Crystal & Space group & System & Theory & Remark & Result \\
\hline
Al$_{2}$MoO$_{6}$ & P4$_{2}$/mnm, tetragonal & molybdenum antisite on the aluminum site & r²SCAN with HSE06 band edges & further charges may be stable; Its formation energy is below zero at every Fermi level, so either the crystal takes up this defect in bulk, or a competing phase that would limit it isn't listed & no-phonon line energy for hole trapping by the defect in charge state +2 1.27 eV; reorganization energy for hole capture by the q = +2 defect 0.91 eV; mean phonon energy E$_{ph}$ for capture of a hole by the +2 charge state 75 meV; lower limit on the Huang–Rhys factor for hole capture by a center of charge +2 12.1; classical nonradiative hole-trapping barrier (defect charge +2 before capture) 0.04 eV \\
MgCdTe$_{2}$ & Pmc2$_{1}$, orthorhombic & cadmium antisite on the tellurium site, 2a site at (0, 0.16, 0.63) & r²SCAN+rVV10 with HSE06 band edges & - & no-phonon line energy for hole trapping by the defect in charge state 0 1.26 eV; reorganization energy for hole capture by the q = 0 defect 0.63 eV; mean phonon energy E$_{ph}$ for capture of a hole by the 0 charge state 13 meV; classical nonradiative hole-trapping barrier (defect charge 0 before capture) 0.16 eV; free-to-bound emission peak (radiative hole capture, initial q = 0) 0.63 eV; FWHM at 300 K of the luminescence from hole capture by a centre of charge 0 0.43 eV \\
BaGa$_{2}$Se$_{4}$ & Cccm, orthorhombic & selenium self-interstitial & r²SCAN+rVV10 with HSE06 band edges & - & ZPL (e⁻ capture at q = +2) 1.51 eV; lattice reorganization energy λ (e⁻ capture, initial q = +2) 0.71 eV; average phonon energy for electron capture in charge state +2 15 meV; Huang–Rhys factor (lower bound) for electron capture in the +2 charge state 47.5; classical energy barrier to non-radiative electron capture by the defect in charge state +2 0.23 eV; vertical emission energy for radiative electron capture by the +2 state 0.80 eV \\
Mg$_{2}$ZnSe$_{2}$S & Cmc2$_{1}$, orthorhombic & erbium at the zinc position & r²SCAN with HSE06 band edges & further charges may be stable & no-phonon line energy for hole trapping by the defect in charge state 0 3.31 eV; reorganization energy for hole capture by the q = 0 defect 0.80 eV; mean phonon energy E$_{ph}$ for capture of a hole by the 0 charge state 26 meV; lower limit on the Huang–Rhys factor for hole capture by a center of charge 0 30.7; classical nonradiative hole-trapping barrier (defect charge 0 before capture) 1.95 eV; free-to-bound emission peak (radiative hole capture, initial q = 0) 2.50 eV \\
KBiS2 & R-3m & Bi on S's site & r²SCAN+rVV10 with HSE06 band edges & further charges may be stable & ZPL (e⁻ capture at q = 0) 1.10 eV; lattice reorganization energy λ (e⁻ capture, initial q = 0) 0.45 eV; average phonon energy for electron capture in charge state 0 20 meV; Huang–Rhys factor (lower bound) for electron capture in the 0 charge state 22.3; classical energy barrier to non-radiative electron capture by the defect in charge state 0 0.24 eV; vertical emission energy for radiative electron capture by the 0 state 0.65 eV \\
HgCd2Se3 & Cc & Se on Hg's site & r²SCAN+rVV10 with HSE06 band edges & further charges may be stable & ZPL (e⁻ capture at q = +1) 0.59 eV; lattice reorganization energy λ (e⁻ capture, initial q = +1) 0.48 eV; average phonon energy for electron capture in charge state +1 18 meV; Huang–Rhys factor (lower bound) for electron capture in the +1 charge state 26.9; classical energy barrier to non-radiative electron capture by the defect in charge state +1 0.01 eV \\
orthorhombic barium metagermanate & - & aluminum at the germanium position & r²SCAN with HSE06 band edges & - & ZPL (e⁻ capture at q = 0) 3.83 eV; lattice reorganization energy λ (e⁻ capture, initial q = 0) 1.59 eV; average phonon energy for electron capture in charge state 0 47 meV; vertical emission energy for radiative electron capture by the 0 state 2.24 eV; photoluminescence linewidth at 300 K for recombination of a conduction-band electron with the defect in charge state 0 0.76 eV \\
B-ditantalum pentoxide & - & tantalum self-interstitial & r²SCAN with HSE06 band edges & further charges may be stable & no-phonon line energy for hole trapping by the defect in charge state +3 3.52 eV; reorganization energy for hole capture by the q = +3 defect 0.88 eV; mean phonon energy E$_{ph}$ for capture of a hole by the +3 charge state 64 meV; lower limit on the Huang–Rhys factor for hole capture by a center of charge +3 13.8; classical nonradiative hole-trapping barrier (defect charge +3 before capture) 1.97 eV; free-to-bound emission peak (radiative hole capture, initial q = +3) 2.64 eV \\
Mg$_{2}$CdO$_{3}$ & P$\bar{3}$m1, trigonal & iron at the magnesium position & r²SCAN with HSE06 band edges & - & ZPL (e⁻ capture at q = +2) 2.76 eV; lattice reorganization energy λ (e⁻ capture, initial q = +2) 1.12 eV; average phonon energy for electron capture in charge state +2 65 meV; Huang–Rhys factor (lower bound) for electron capture in the +2 charge state 17.1; vertical emission energy for radiative electron capture by the +2 state 1.65 eV \\
rhombohedral bismuth(III) iodide & R$\bar{3}$, rhombohedral & lanthanum at the bismuth position & r²SCAN+rVV10 with HSE06 band edges & further charges may be stable & no-phonon line energy for hole trapping by the defect in charge state -2 2.79 eV; reorganization energy for hole capture by the q = -2 defect 0.47 eV; mean phonon energy E$_{ph}$ for capture of a hole by the -2 charge state 10 meV; lower limit on the Huang–Rhys factor for hole capture by a center of charge -2 44.5; classical nonradiative hole-trapping barrier (defect charge -2 before capture) 2.90 eV; free-to-bound emission peak (radiative hole capture, initial q = -2) 2.32 eV \\
Cs2SO4 & Pnma & Cd on Cs's site, site 4c at 0.33 0.25 0.91 & r²SCAN with HSE06 band edges & - & ZPL (e⁻ capture at q = +1) 3.56 eV; lattice reorganization energy λ (e⁻ capture, initial q = +1) 2.44 eV; vertical emission energy for radiative electron capture by the +1 state 1.12 eV; photoluminescence linewidth at 300 K for recombination of a conduction-band electron with the defect in charge state +1 0.90 eV \\
2H-barium nickel trioxide & - & chlorine at the oxygen position & r²SCAN with HSE06 band edges & further charges may be stable & no-phonon line energy for hole trapping by the defect in charge state 0 1.97 eV; reorganization energy for hole capture by the q = 0 defect 0.61 eV; mean phonon energy E$_{ph}$ for capture of a hole by the 0 charge state 55 meV; lower limit on the Huang–Rhys factor for hole capture by a center of charge 0 10.9; classical nonradiative hole-trapping barrier (defect charge 0 before capture) 0.76 eV; free-to-bound emission peak (radiative hole capture, initial q = 0) 1.36 eV \\